r²SCAN run on Ca3Pd8Ga (R3m) finished: reflectance at 450 nm = 54 %, reflectance at 550 nm = 56 %, reflectance at 633 nm = 59 %, reflectance at 650 nm = 60 %